DFT results

intermetallic La2CuIn7 (space group P4mm) by r²SCAN -> E_hull 55 meV atom⁻¹, cohesive energy (E_coh) 3.29 eV/atom, Fermi-level density of states 0.30 per eV per atom, band value of the electronic specific heat coefficient 7.1 mJ/(mol K²), mass density 7.37 g/cm3
NaPu2F8 (space group P-1) by r²SCAN -> E_hull 0.0 meV atom⁻¹, cohesive energy (E_coh) 5.20 eV/atom, Fermi-level density of states 0.66 per eV per atom, band value of the electronic specific heat coefficient 17.2 mJ/(mol K²), mass density 7.28 g/cm3, E_form (SOC) -3.875 eV/atom
zirconium sulfocarbide (Zr2CS) (space group R3m) by r²SCAN -> E_hull 23 meV atom⁻¹, cohesive energy (E_coh) 7.02 eV/atom, Fermi-level density of states 0.08 per eV per atom, band value of the electronic specific heat coefficient 0.72 mJ/(mol K²), mass density 6.07 g/cm3; vs observed: Zr2CS (P63/mmc): density 6.2 g/cm³
Cs3Pb2CeSe6 (space group C2/m) by r2SCAN+rVV10 -> E_hull 45 meV atom⁻¹, cohesive energy (E_coh) 3.68 eV/atom, Fermi-level density of states 0.56 per eV per atom, band value of the electronic specific heat coefficient 15.7 mJ/(mol K²), mass density 5.80 g/cm3, E_form (SOC) -1.222 eV/atom
Ag5 Br4 Cl2 (space group C2/m) by r2SCAN+rVV10 -> E_hull 52 meV atom⁻¹, cohesive energy (E_coh) 2.67 eV/atom, Fermi-level density of states 0.62 per eV per atom, band value of the electronic specific heat coefficient 16.2 mJ/(mol K²), mass density 5.60 g/cm3
YAgAu4Al2 (space group R-3m) by r²SCAN -> E_hull 95 meV atom⁻¹, cohesive energy (E_coh) 3.97 eV/atom, Fermi-level density of states 0.35 per eV per atom, band value of the electronic specific heat coefficient 6.56 mJ/(mol K²), mass density 11.39 g/cm3, E_form (SOC) -0.501 eV/atom
intermetallic Hf3NiRu2 (space group P4/mmm) by r²SCAN -> E_hull 59 meV atom⁻¹, cohesive energy (E_coh) 6.74 eV/atom, Fermi-level density of states 0.40 per eV per atom, band value of the electronic specific heat coefficient 5.58 mJ/(mol K²), mass density 13.31 g/cm3, E_form (SOC) -0.693 eV/atom
intermetallic Ba3Zn3Ga2 (space group Cmcm) by r²SCAN -> E_hull 41 meV atom⁻¹, cohesive energy (E_coh) 2.35 eV/atom, Fermi-level density of states 0.63 per eV per atom, band value of the electronic specific heat coefficient 11.84 mJ/(mol K²), mass density 5.34 g/cm3
thulium copper arsenide TmCuAs2 (space group P4/nmm) by r²SCAN -> E_hull 0.0 meV atom⁻¹, Fermi-level density of states 0.19 per eV per atom, band value of the electronic specific heat coefficient 1.80 mJ/(mol K²), mass density 8.78 g/cm3
Ag3 Ge4 Te8 (space group C2/m) by r2SCAN+rVV10 -> E_hull 52 meV atom⁻¹, cohesive energy (E_coh) 3.06 eV/atom, Fermi-level density of states 0.46 per eV per atom, band value of the electronic specific heat coefficient 16.4 mJ/(mol K²), mass density 6.99 g/cm3, E_form (SOC) -0.010 eV/atom
Ta7Mo (space group C2/m) by r²SCAN -> E_hull 16 meV atom⁻¹, cohesive energy (E_coh) 7.72 eV/atom, Fermi-level density of states 1.01 per eV per atom, band value of the electronic specific heat coefficient 19.12 mJ/(mol K²), mass density 15.97 g/cm3, E_form (SOC) -0.054 eV/atom
intermetallic Ba2Mg3In5 (space group P-4m2) by r²SCAN -> E_hull 0.0 meV atom⁻¹, cohesive energy (E_coh) 2.58 eV/atom, Fermi-level density of states 0.39 per eV per atom, band value of the electronic specific heat coefficient 9.3 mJ/(mol K²), mass density 5.15 g/cm3
intermetallic Sc3Ni2CuAl3 (space group P-62m) by r²SCAN -> E_hull 20 meV atom⁻¹, cohesive energy (E_coh) 4.59 eV/atom, Fermi-level density of states 0.58 per eV per atom, band value of the electronic specific heat coefficient 12.24 mJ/(mol K²), mass density 4.59 g/cm3
intermetallic ZrTi2Al5 (space group I4/mmm) by r²SCAN -> E_hull 7 meV atom⁻¹, cohesive energy (E_coh) 4.64 eV/atom, Fermi-level density of states 0.52 per eV per atom, band value of the electronic specific heat coefficient 9.76 mJ/(mol K²), mass density 4.02 g/cm3
hafnium nitride Hf7N8 (space group P-1) by r²SCAN -> E_hull 0.0 meV atom⁻¹, cohesive energy (E_coh) 7.43 eV/atom, Fermi-level density of states 0.20 per eV per atom, band value of the electronic specific heat coefficient 7.2 mJ/(mol K²), mass density 12.39 g/cm3, E_form (SOC) -1.902 eV/atom
Sc3ZnAl2 (space group P4/mmm) by r²SCAN -> E_hull 0.0 meV atom⁻¹, cohesive energy (E_coh) 3.92 eV/atom, Fermi-level density of states 0.50 per eV per atom, band value of the electronic specific heat coefficient 7.02 mJ/(mol K²), mass density 3.71 g/cm3
palladium indium boride Pd6In2B (space group Fm-3m) by r²SCAN -> E_hull 0.0 meV atom⁻¹, cohesive energy (E_coh) 4.48 eV/atom, Fermi-level density of states 0.38 per eV per atom, band value of the electronic specific heat coefficient 8.10 mJ/(mol K²), mass density 10.71 g/cm3
Zn5Ga2Al2 (space group Imma) by r²SCAN -> E_hull 111 meV atom⁻¹, cohesive energy (E_coh) 2.14 eV/atom, Fermi-level density of states 0.31 per eV per atom, band value of the electronic specific heat coefficient 6.57 mJ/(mol K²), mass density 5.92 g/cm3
Ba2 Ge1 Se5 Sn1 (space group Cmc21) by r2SCAN+rVV10 -> E_hull 52 meV atom⁻¹, cohesive energy (E_coh) 4.13 eV/atom, Fermi-level density of states 0.25 per eV per atom, band value of the electronic specific heat coefficient 5.22 mJ/(mol K²), mass density 5.37 g/cm3, E_form (SOC) -1.300 eV/atom
intermetallic ZrBi (space group Cmcm) by r²SCAN -> E_hull 0.0 meV atom⁻¹, cohesive energy (E_coh) 4.46 eV/atom, Fermi-level density of states 0.62 per eV per atom, band value of the electronic specific heat coefficient 2.94 mJ/(mol K²), mass density 9.82 g/cm3, E_form (SOC) -0.447 eV/atom
Ge1 Rh2 Si1 Sr1 (space group P4/nmm) by r²SCAN -> E_hull 92 meV atom⁻¹, cohesive energy (E_coh) 5.07 eV/atom, Fermi-level density of states 0.44 per eV per atom, band value of the electronic specific heat coefficient 5.20 mJ/(mol K²), mass density 7.25 g/cm3
YCo2Zn9 (space group I41/amd) by r²SCAN -> E_hull 54 meV atom⁻¹, cohesive energy (E_coh) 2.41 eV/atom, Fermi-level density of states 0.35 per eV per atom, band value of the electronic specific heat coefficient 10.0 mJ/(mol K²), mass density 7.48 g/cm3
YbCuSb2 (space group P4/nmm) by r²SCAN -> E_hull 0.0 meV atom⁻¹, cohesive energy (E_coh) 3.37 eV/atom, Fermi-level density of states 0.60 per eV per atom, band value of the electronic specific heat coefficient 5.64 mJ/(mol K²), mass density 8.75 g/cm3, E_form (SOC) -0.625 eV/atom
intermetallic CaRu2Al10 (space group Cmcm) by r²SCAN -> E_hull 0.0 meV atom⁻¹, cohesive energy (E_coh) 4.39 eV/atom, Fermi-level density of states 0.31 per eV per atom, band value of the electronic specific heat coefficient 9.4 mJ/(mol K²), mass density 4.03 g/cm3
B1 Eu3 N3 (space group P4/mmm) by r²SCAN -> E_hull 0.0 meV atom⁻¹, cohesive energy (E_coh) 5.12 eV/atom, Fermi-level density of states 0.33 per eV per atom, band value of the electronic specific heat coefficient 5.53 mJ/(mol K²), mass density 7.58 g/cm3
lanthanum nickel indium phosphide La2Ni4InP3 (space group P-4m2) by r²SCAN -> E_hull 116 meV atom⁻¹, cohesive energy (E_coh) 4.78 eV/atom, Fermi-level density of states 0.47 per eV per atom, band value of the electronic specific heat coefficient 11.1 mJ/(mol K²), mass density 7.28 g/cm3
CaMg2Au4Zn (space group R-3m) by r²SCAN -> E_hull 71 meV atom⁻¹, cohesive energy (E_coh) 3.14 eV/atom, Fermi-level density of states 0.29 per eV per atom, band value of the electronic specific heat coefficient 5.36 mJ/(mol K²), mass density 10.16 g/cm3, E_form (SOC) -0.558 eV/atom
Sc11Cu4Zn9 (space group Cmmm) by r²SCAN -> E_hull 19 meV atom⁻¹, cohesive energy (E_coh) 3.39 eV/atom, Fermi-level density of states 0.61 per eV per atom, band value of the electronic specific heat coefficient 34.8 mJ/(mol K²), mass density 5.22 g/cm3
lanthanum yttrium antimonide La3YSb2 (space group Immm) by r2SCAN+rVV10 -> E_hull 29 meV atom⁻¹, cohesive energy (E_coh) 4.81 eV/atom, Fermi-level density of states 0.86 per eV per atom, band value of the electronic specific heat coefficient 12.12 mJ/(mol K²), mass density 6.50 g/cm3, E_form (SOC) -1.040 eV/atom
molybdenum iridium silicide MoIrSi (space group Pnma) by r²SCAN -> E_hull 0.0 meV atom⁻¹, cohesive energy (E_coh) 6.37 eV/atom, Fermi-level density of states 0.27 per eV per atom, band value of the electronic specific heat coefficient 1.89 mJ/(mol K²), mass density 12.35 g/cm3, E_form (SOC) -0.556 eV/atom
manganese nickel silicide Mn2Ni5Si (space group Pbam) by r²SCAN -> E_hull 24 meV atom⁻¹, cohesive energy (E_coh) 4.65 eV/atom, Fermi-level density of states 0.33 per eV per atom, band value of the electronic specific heat coefficient 6.24 mJ/(mol K²), mass density 7.93 g/cm3
silver zirconium titanium sulfide AgZrTiS4 (space group Imm2) by r²SCAN -> E_hull 30 meV atom⁻¹, cohesive energy (E_coh) 4.96 eV/atom, Fermi-level density of states 0.31 per eV per atom, band value of the electronic specific heat coefficient 5.18 mJ/(mol K²), mass density 4.27 g/cm3